With r²SCAN, we obtain for Sc3Ni2Ir in P4/mmm a Sc-3d N(E_F) per eV per Sc atom of 0.40, a Ni-3d N(E_F) per eV per Ni atom of 0.44 and an Ir-5d N(E_F) per eV per Ir atom of 0.23.
With r²SCAN, we obtain for orthorhombic MoFe14Si in Cmmm a Mo-4d N(E_F) per eV per Mo atom of 0.86, a Fe-3d N(E_F) per eV per Fe atom of 0.52 and a Si-3p N(E_F) per eV per Si atom of 0.16.
Calculations on hexagonal Sc6Mn5Al7 in P63/mcm with r²SCAN yield a Sc-3d N(E_F) per eV per Sc atom of 0.97, a Mn-3d N(E_F) per eV per Mn atom of 0.69 and an Al-3p N(E_F) per eV per Al atom of 0.25.
With r²SCAN, we obtain for hexagonal VCr2B6 in P6/mmm a V-3d N(E_F) per eV per V atom of 0.68, a Cr-3d N(E_F) per eV per Cr atom of 0.61 and a B-2p N(E_F) per eV per B atom of 0.083.
Calculations on orthorhombic Y6Co2Ge in Immm with r²SCAN yield an Y-4d N(E_F) per eV per Y atom of 0.69, a Co-3d N(E_F) per eV per Co atom of 0.42, a Ge-4s N(E_F) per eV per Ge atom of 0.019 and a Ge-4p N(E_F) per eV per Ge atom of 0.12.
Calculations on rhombohedral Tl2MgCr3F12 in R-3m with r2SCAN+U yield a Tl-6s N(E_F) per eV per Tl atom of 0.002, a Tl-6p N(E_F) per eV per Tl atom of 0.016, a Cr-3d N(E_F) per eV per Cr atom of 1.14 and a F-2p N(E_F) per eV per F atom of 0.041.
With r²SCAN, we obtain for Sc2ZrRu3 in P-3m1 a Sc-3d N(E_F) per eV per Sc atom of 0.38, a Zr-4d N(E_F) per eV per Zr atom of 0.45 and a Ru-4d N(E_F) per eV per Ru atom of 0.38.
With r²SCAN, we obtain for monoclinic HfCoP in P21/m a Hf-5d N(E_F) per eV per Hf atom of 0.33, a Co-3d N(E_F) per eV per Co atom of 0.47 and a P-3p N(E_F) per eV per P atom of 0.069.
Calculations on tetragonal HfNbSi2As2 in P4mm with r²SCAN yield a Hf-5d N(E_F) per eV per Hf atom of 0.38, a Nb-4d N(E_F) per eV per Nb atom of 0.45, a Si-3p N(E_F) per eV per Si atom of 0.12, an As-4s N(E_F) per eV per As atom of 0.016 and an As-4p N(E_F) per eV per As atom of 0.15.
With r2SCAN+rVV10, we obtain for tetragonal Rb4TlBr6 in P4/mnc a Tl-6s N(E_F) per eV per Tl atom of 0.45, a Tl-6p N(E_F) per eV per Tl atom of 0.022 and a Br-4p N(E_F) per eV per Br atom of 0.16.
Calculations on tetragonal Co2NiGa4 in I4/mmm with r²SCAN yield a Co-3d N(E_F) per eV per Co atom of 0.72, a Ni-3d N(E_F) per eV per Ni atom of 0.40, a Ga-4s N(E_F) per eV per Ga atom of 0.028 and a Ga-4p N(E_F) per eV per Ga atom of 0.22.
With r²SCAN, we obtain for tetragonal FeCo2AlC in P4/mmm a Fe-3d N(E_F) per eV per Fe atom of 0.38, a Co-3d N(E_F) per eV per Co atom of 0.50, an Al-3p N(E_F) per eV per Al atom of 0.080 and a C-2p N(E_F) per eV per C atom of 0.088.